| Formula | Space group | Theory | Result |
|---|---|---|---|
| tetragonal SrBaOTe | P4/nmm | r2SCAN+rVV10 | shear modulus of elasticity 19.8 GPa; Young's modulus 51.6 GPa; Poisson ratio 0.30; crystallographic density D_x 5.24 g/cm^3; incompressibility K 43.0 GPa; universal elastic anisotropy index 4.7 |
| GdCrCl6 | C2 | r2SCAN+U+rVV10 | Curie–Weiss temperature -4.1 K |
| orthorhombic CoDy₂BaO₅ | Immm | r2SCAN+U | bulk/shear modulus ratio 2.03; longitudinal wave speed c_L 5.47 km s⁻¹; S-wave velocity V_S 2.98 km s⁻¹; average sound speed v_avg 3.33 km s⁻¹; T_Debye 413 K; minimum lattice contribution to the thermal conductivity 1.1 W m-1 K-1 |
| LaIrSi-type PtBaAs | - | r2SCAN+rVV10 | principal component of the electric field gradient at the barium site -3.33 ×10²¹ V/m²; asymmetry parameter of the electric field gradient at Ba 0.00; Ba NQCC (absolute value) 19.0 MHz; highest Ba NQR frequency 9.50 MHz; principal component of the electric field gradient at the arsenic site -4.22 ×10²¹ V/m²; asymmetry parameter of the electric field gradient at As 0.00 |